When GeNTe (space group Cm) is calculated with r2SCAN+rVV10, the pressure coefficient of the band gap dE_g/dP is -258 meV/GPa, the computed change in band gap per unit volumetric strain is 2.33 eV and the inverse volume compressibility is 9.0 GPa. When a Pb atom occupying a Nb lattice site in ordered Ta0.5Nb0.5W (space group F-43m) (1 of 8 replaced) is calculated with r2SCAN (remark: doubtful), the DOS near EF (about ±0.4 eV) is 0.677 states/eV per atom.